Simulation summary

With r2SCAN, we obtain for barium titanium oxide (BaTi$_{2}$O$_{5}$) (C2) an energy above hull of 5 meV/atom, a cohesive energy of 6.59 eV/atom and a density of 5.09 g/cm³. As measured, it has a density of 5.2 g/cm³ (monoclinic, single crystal).
Calculations on C$_{7}$H$_{12}$NO$_{5}$P (P-1) with r²SCAN+rVV10 yield an energy above hull of 138 meV/atom, a cohesive energy of 4.65 eV/atom and a density of 1.64 g/cm³.